| Formula | Symmetry | Method | Cell volume V [Å³] | Number of atoms in the cell |
|---|---|---|---|---|
| HfPd | Pm-3m | SCAN | 35.19 | 2 |